Simulation summary

| compound | space group | theory | remark | result |
|---|---|---|---|---|
| SnTa₁₅GeC₁₄ | P3m1 | r2SCAN meta-GGA | - | cell volume V (Z = 1) 371.4 Å³ |
| Ti₂AlN (titanium aluminum nitride) | P6₃/mmc | r2SCAN meta-GGA | - | conventional cell volume 104.5 Å³; number of formula units Z 2; volume per atom 13.06 Å³ |
| MoSi2-type Au2Al | I4/mmm | HSE06 hybrid DFT | - | unit cell volume (6 atoms) 98.46 Å³; volume per atom 16.41 Å³ |
| intermetallic BaPt₂Sn | Pmmn | r2SCAN meta-GGA | - | unit cell volume (Z = 2) 207.8 Å³ |
| La₄Cu₆MnS₁₀ (lanthanum copper manganese sulfide) | P1̄ | BLYP | - | unit-cell volume (21 atoms) 443.1 Å³ |
| Ni₂PdPtSiGe₃ | Pm | optB88-vdW | - | unit cell volume 122.0 Å³; number of atoms in the cell 8 |
| InGaTe2 | R3m | PBE+D3(BJ) | - | volume of the unit cell (hexagonal axes) 386.8 Å³; number of atoms in the cell 12; volume per atom 32.23 Å³ |
| intermetallic Ta₂RhAu | P4mm | r2SCAN meta-GGA | - | cell volume V (4 atoms) 66.88 Å³ |
| GaN | Fmm2 | r2SCAN+rVV10 | - | cell volume V 103.9 Å³; number of formula units Z 4; volume per atom 12.98 Å³ |
| intermetallic MnNi₂Pt₉ | P3̄m1 | DFT (PBEsol) | - | unit cell volume 170.0 Å³; number of formula units Z 1 |
| NaAlO₂ (sodium aluminum oxide) | Cm | r2SCAN meta-GGA | - | cell volume 884.9 Å³; number of atoms in the cell 72 |
| SrMoO₃ (strontium molybdenum oxide) | P1̄ | r2SCAN+U | - | cell volume V (10 atoms) 128.5 Å³ |
| BaAlAu2Zn | I-4m2 | optB86b-vdW | - | unit cell volume 228.2 Å³; number of atoms in the cell 10 |
| CaNiBr6 | R-3 | PET-OMAD-S (machine-learned potential) | - | unit cell volume (hexagonal axes) 628.5 Å³; number of atoms in the cell 24 |
| Mg₃Zn₅O₈ (magnesium zinc oxide) | Pm | PET-MAD-S 1.6 (machine-learned potential) | - | unit cell volume (16 atoms) 197.1 Å³ |
| intermetallic BaAu₃Al | Immm | r2SCAN meta-GGA | - | volume of the conventional unit cell 491.6 Å³; number of atoms in the cell 20 |
| AgZnF₅ (silver zinc fluoride) | P1̄ | r2SCAN meta-GGA | - | unit-cell volume 210.3 Å³; number of atoms in the cell 14; volume per atom 15.02 Å³ |
| stannite Ag2CdGeSe4 | I-42m | HSE06 hybrid DFT | - | volume of the conventional unit cell (16 atoms) 426.4 Å³ |
| rock-salt PbSe | Fm3̄m | SCAN | - | unit cell volume (Z = 4) 232.6 Å³; volume per atom 29.07 Å³ |
| TlBi₂FeO₆ (thallium bismuth iron oxide) | P2₁/c | r2SCAN+U | - | volume of the conventional unit cell 268.4 Å³; number of atoms in the cell 20 |
| TbAsS | Pnma | r2SCAN meta-GGA | - | unit cell volume 251.3 Å³; number of atoms in the cell 12 |
| La2MgN2 | I4/mmm | r2SCAN meta-GGA | - | cell volume (Z = 2) 195.1 Å³ |
| ZrTa₃C₄ (zirconium tantalum carbide) | Pmmm | optB88-vdW | - | unit cell volume 92.17 Å³; number of formula units Z 1 |
| Ag₂Sr₂SeSF₂ | P4mm | HSE06 hybrid DFT | - | volume of the unit cell 157.4 Å³; number of formula units Z 1; volume per atom 19.67 Å³ |
| YScSb₂ (yttrium scandium antimonide) | R3̄m | r2SCAN meta-GGA | - | volume of the conventional unit cell (hexagonal axes) 331.7 Å³; number of formula units Z 3; volume per atom 27.64 Å³ |
| intermetallic Pd₆Cd | R3̄ | GFN1-xTB (tight binding) | - | cell volume (hexagonal axes) 342.6 Å³; number of formula units Z 3 |
| ZrTa₄C₅ (zirconium tantalum carbide) | C2/m | PET-MAD-S 1.6 (machine-learned potential) | - | volume of the unit cell 229.3 Å³; number of formula units Z 2 |
| intermetallic IrNi₆Cu₂Ag₃ | Immm | DFT (PBEsol) | - | volume of the conventional unit cell (Z = 2) 297.9 Å³ |
| Zn₃HgTe₃S | Cm | r2SCAN+D3(BJ) | - | unit cell volume (16 atoms) 436.2 Å³ |
| HfZrVN₃ (hafnium zirconium vanadium nitride) | P3m1 | DFT-LDA | doubtful | cell volume 62.24 Å³; number of formula units Z 1; volume per atom 10.37 Å³ |
| Ba2Pb2Ti3O10 | Fmm2 | r2SCAN+rVV10 | - | unit cell volume 914.6 Å³; number of atoms in the cell 68; volume per atom 13.45 Å³ |
| face-centered cubic Cu | - | rSCAN | - | cell volume V (4 atoms) 45.82 Å³ |